Crystal	Symmetry	System	Theory	Remark	Result
YRh2Sb	P2_1/m	-	r²SCAN	-	absorption cross section per particle volume (C_abs/V) for a small sphere immersed in water, 400 to 700 nm 15 μm²/μm³; absorption cross section per particle volume (C_abs/V) for a small sphere immersed in water, 700 to 1350 nm 6.5 μm²/μm³
Zr4RhAg	Cmmm	-	mBEEF	-	mean density of states in a window of roughly ±0.4 eV centred on EF 0.623 states/eV per atom
SrGa2O4	Ama2	neutral O vacancy (site 1 of 3), 42-atom supercell, elemental reference states	LDA	doubtful: it includes the strain energy of another functional's geometry	E_form 4.5 eV
Ba3Ca3Bi2SbH3	R32	-	PBEsol	-	frequency of the lowest Γ-point optical mode (negative values denote imaginary frequencies) 39.74 cm⁻¹